Calculated properties

PBEsol+DMFT gives the (100) surface of SrLaCo in Cmcm (3.9 Å film) (remark: doubtful: a label or description may not fit the structure that was computed) a Sommerfeld parameter γ of 12.777 mJ/(mol K²). PBEsol+DMFT gives KNbSe₃ in Amm2 a Sommerfeld parameter γ of 0.405 mJ/(mol K²). PBEsol+DMFT gives TiInSb in P4/nmm a Sommerfeld parameter γ of 9.006 mJ/(mol K²). PBEsol+DMFT predicts that iron tetranitride (FeN₄) in P-1 (-3% (001) biaxial strain) has a Sommerfeld parameter γ of 5.025 mJ/(mol K²). PBEsol+DMFT gives CoCu₅ in P4/mmm (ε_[001] = +2.25%, uniaxial) a Sommerfeld parameter γ of 36.000 mJ/(mol K²). PBEsol+DMFT predicts that TaTiCo₆ in Pmm2 (-1% (001) biaxial strain) has a Sommerfeld parameter γ of 39.224 mJ/(mol K²). PBEsol+DMFT predicts that the (11-20) facet of PtNi₂Cu₃ in P3m1 (3.9 Å thick film) has a Sommerfeld parameter γ of 50.928 mJ/(mol K²). PBEsol+DMFT predicts that VCrSnC in P-3m1 has a Sommerfeld parameter γ of 16.596 mJ/(mol K²). PBEsol+DMFT predicts that HfTi₃CN₃ in Pm-3m has a Sommerfeld parameter γ of 7.736 mJ/(mol K²). PBEsol+DMFT predicts that TiAl3-type VPt₃ (-1.5% (100) biaxial strain) has a Sommerfeld parameter γ of 15.096 mJ/(mol K²). PBEsol+DMFT gives FeIr₃ in P4/mmm (+0.75% (001) biaxial strain) a Sommerfeld parameter γ of 14.916 mJ/(mol K²). PBEsol+DMFT gives ordered Ba₀.₅Ca₀.₅NbB₄ in Immm a Sommerfeld parameter γ of 5.370 mJ/(mol K²). PBEsol+DMFT predicts that TiBiS₂ in P-6m2 has a Sommerfeld parameter γ of 12.468 mJ/(mol K²). PBEsol+DMFT gives SmYCo in Immm (+0.5% (100) biaxial strain) a Sommerfeld parameter γ of 9.912 mJ/(mol K²). PBEsol+DMFT predicts that Hf₂MoN₃ in Immm has a Sommerfeld parameter γ of 5.568 mJ/(mol K²). PBEsol+DMFT predicts that Ru₂NiAl₃ in P4/mmm has a Sommerfeld parameter γ of 7.746 mJ/(mol K²).